Calculated properties

At the MACE-MPA-0 (machine-learned potential) level, CoTeO [P4/nmm, #129] shows a volume of the conventional unit cell (Z = 2) of 118.6 Å³.
According to r2SCAN, Fe4RhPt [Cmmm] has a cell volume of 156.4 Å³ and a number of formula units Z of 2.
According to r2SCAN, YRu2GeAs [I4mm, #107] has a cell volume V (10 atoms) of 175.2 Å³.
According to PBE, SrTi2Si2 [P-3m1, #164] has a unit-cell volume of 120.2 Å³, a number of formula units Z of 1 and a volume per atom of 24.04 Å³.
At the r2SCAN level, BaNiRh2 [R-3m] shows a unit cell volume (hexagonal axes, 12 atoms) of 268.8 Å³.
At the r2SCAN+D3(BJ)-ATM+SOC level, cubic sodium tantalate shows a volume of the conventional unit cell of 61.02 Å³ and a number of formula units Z of 1.
According to r2SCAN+U, chromium vanadate [P4_3, #78] has a conventional cell volume (Z = 4) of 239.8 Å³.
According to r2SCAN, Y3Ru [Pnma] has a volume of the unit cell of 429.6 Å³ and a number of formula units Z of 4.